formula & symmetry & functional & result \\
\hline
rhombohedral Ca3Pd2 & R-3, #148 & r2SCAN & hull distance 0.0 meV atom⁻¹; E_coh per atom 3.51 eV/atom; electronic DOS g(EF) 0.37 per eV per atom; bare linear specific-heat coefficient γb 4.40 mJ/(mol K²); density 4.28 g/cm³ \\
rhombohedral Sn4(PO4)3 & R3c, #161 & r2SCAN & hull distance 109 meV atom⁻¹; E_coh per atom 4.94 eV/atom; electronic DOS g(EF) 0.37 per eV per atom; bare linear specific-heat coefficient γb 16.7 mJ/(mol K²); density 3.87 g/cm³; ΔHf (incl. SOC) -1.923 eV/atom \\
hexagonal Ni2HfSb & P6_3/mmc, #194 & r2SCAN & hull distance 50 meV atom⁻¹; E_coh per atom 5.09 eV/atom; electronic DOS g(EF) 0.66 per eV per atom; bare linear specific-heat coefficient γb 6.24 mJ/(mol K²); density 11.15 g/cm³; ΔHf (incl. SOC) -0.537 eV/atom \\
triclinic Ti20Se19 & P1, #1 & r2SCAN & hull distance 62 meV atom⁻¹; E_coh per atom 4.83 eV/atom; electronic DOS g(EF) 0.30 per eV per atom; bare linear specific-heat coefficient γb 28.1 mJ/(mol K²); density 5.85 g/cm³ \\
Ti12IrIn3 & P4/mmm & r2SCAN & hull distance 34 meV atom⁻¹; E_coh per atom 4.68 eV/atom; electronic DOS g(EF) 0.76 per eV per atom; bare linear specific-heat coefficient γb 28.8 mJ/(mol K²); density 6.43 g/cm³; ΔHf (incl. SOC) -0.271 eV/atom \\
tetragonal Co2CuGa3 & P4/mmm, #123 & r2SCAN & hull distance 58 meV atom⁻¹; E_coh per atom 3.76 eV/atom; electronic DOS g(EF) 0.30 per eV per atom; bare linear specific-heat coefficient γb 4.32 mJ/(mol K²); density 8.90 g/cm³ \\
cubic ScPdAuSn & F-43m, #216 & r2SCAN & hull distance 92 meV atom⁻¹; E_coh per atom 4.42 eV/atom; electronic DOS g(EF) 0.37 per eV per atom; bare linear specific-heat coefficient γb 3.52 mJ/(mol K²); density 10.52 g/cm³; ΔHf (incl. SOC) -0.723 eV/atom \\
Cu2Au7Al2 & Immm & r2SCAN & hull distance 53 meV atom⁻¹; E_coh per atom 3.69 eV/atom; electronic DOS g(EF) 0.26 per eV per atom; bare linear specific-heat coefficient γb 6.8 mJ/(mol K²); density 14.44 g/cm³; ΔHf (incl. SOC) -0.168 eV/atom \\